crystal  symmetry  theory  result
CsRb2Br3F6  C2/m  mBEEF  unit cell volume (24 atoms) 691.7 Å³
TiTaRu2  Fm-3m  DFT-PBE  unit cell volume (Z = 4) 245.2 Å³